First-principles data

| crystal | symmetry | method | VB1–VB2 splitting [eV] |
|---|---|---|---|
| Al$_4$Ba$_3$O$_9$ | P$\bar{1}$ | r2SCAN | 0.02 |